Computed values

B2Al4P5As (#156) | DFT (LDA) | theoretical smallest direct gap 0.757 eV
GdBr3·6H2O (#13) | r2SCAN+rVV10 | mean Bader basin volume (Gd) 14.6 Å³ | mean Bader basin volume (O) 17.3 Å³ | mean Bader basin volume (H) 2.2 Å³ | mean Bader basin volume (Br) 39.6 Å³
CaYIrAg (P4mm) | DFT (r2SCAN) | mean Bader charge (Ca) 1.33 e | mean Bader charge (Y) 1.63 e | mean Bader charge (Ir) -1.88 e | mean Bader charge (Ag) -1.08 e
amorphous Si39Te61 | r2SCAN+rVV10 (remark: a learned potential made the glass; this method failed its lab check; its conductivities tend to be low) | Allen-Feldman thermal conductivity (600 K) 0.135 W/(m K)
V3S5 (#1) | DFT (r2SCAN) | electron density of states mass 4.9 m_e | effective density of conduction states at 300 K 2.7e+20 per cm³ | distance to the next conduction band of its spin 0.07 eV | hole mass 3.2 m_e | hole density of states mass 3.2 m_e | effective density of valence states at 300 K 1.5e+20 per cm³
CsPuVI6 (P312) | r2SCAN+U+rVV10 | formation energy -1.24 eV/atom
Sc4Zr5 (R-3m) | DFT (r2SCAN) | root-mean-square Fermi velocity 2.77 10⁵ m/s | plasma frequency along a 3.28 eV | plasma frequency along b 3.28 eV | plasma frequency along c 1.33 eV
CaSr2I6, neutral V_I (next to 3 Sr) in a sheet, cell size N_atoms = 45 | hybrid DFT (HSE06) | height between the outermost atoms 3.762 Å | mean outward shift of the defect site's first shell of neighbours -0.038 Å | largest shift of a host atom 0.176 Å
NbSnScO6 (#102), absolute temperature 300 K | DFT (r2SCAN) | median free path (heat carriers) 43 nm | median speed (heat carriers) 3.9 km/s | median lifetime (heat carriers) 11 ps
HfMoO5 (P-1) | r2SCAN+rVV10 | net magnetic moment 0.00 μB/atom
NbTaHg2O6 (#143) | hybrid DFT (HSE06) | theoretical least direct gap 3.60 eV | theoretical band gap with spin-orbit coupling 3.23 eV | density 6.99 g/cm³ | energy above competing phases 24 meV/atom
Sc6CoCu (I4/mmm) | DFT (r2SCAN) (remark: metallic, and in good metals electrons carry most of the heat) | bulk over shear modulus 1.78 | longitudinal sound speed 5.53 km/s | transverse sound speed 3.13 km/s | mean sound speed 3.48 km/s | Debye temperature 376 K | minimum lattice thermal conductivity 0.86 W/(m K)
CuRhZr4 (#65) | PBEsol+DMFT | largest lasting moment of a d shell in the paramagnet 0.069 μB | largest instantaneous moment of a d shell 1.222 μB | mass enhancement of the quasiparticles 1.021
Sn4Cu3RhLa2 (#115) | DFT (r2SCAN) | volume 21.6 Å³/atom
Ga2ZnO4 spinel, V_O | r2SCAN with HSE06 band edges (remark: further charges may be stable) | zero phonon line (hole capture at charge 0) 3.01 eV | relaxation energy (hole capture at charge 0) 1.16 eV | mean phonon energy (hole capture at charge 0) 43 meV | lower bound on the Huang Rhys factor (hole capture at charge 0) 27.1 | classical barrier to nonradiative capture (hole capture at charge 0) 0.73 eV | emission peak if radiative (hole capture at charge 0) 1.84 eV
AgYOTe (#129), electron carriers | r2SCAN + spin-orbit coupling | Seebeck coefficient at 300 K (doping 1e+18 per cm³) -585 μV/K | Seebeck coefficient at 300 K (doping 1e+19 per cm³) -397 μV/K | Seebeck coefficient at 300 K (doping 1e+20 per cm³) -240 μV/K | Seebeck coefficient at 300 K (doping 1e+21 per cm³) -99 μV/K